rock-salt SrO, negative charge carriers (e⁻) by PBEsol on HSE06 bands -> 300 K drift mobility 61 cm²/(V s), μw (300 K) 78 cm²/(V s), carrier diffusion coefficient at 300 K 1.6 cm²/s, transport relaxation time τ at 300 K 18 fs, acoustic phonon contribution to resistivity (to the nearest 5%) 5, conductivity effective mass m*c at T = 300 K 0.52 m0